Computed values

r2SCAN predicts that In2Si2O7 in C2/m (at 600 K) has a frequency below which heat is carried (50%) of 71 cm-1 and a frequency below which heat is carried (90%) of 299 cm-1.

PBEsol predicts that Rh2Co3 (101) in I4/mmm, tetragonal (5.1 Å film) has a surface energy of 2.76 J/m².